Calculated properties

GGA-PBE gives hexagonal RuSc6Sb2 in P-62m, hexagonal a ρ of 5.05 g/cc, a decomposition energy ΔE_d (compound minus competing phases) of -12 meV atom⁻¹, a cohesive energy E_c of 4.78 eV per atom and a Fermi-level density of states of 1.09 per eV per atom.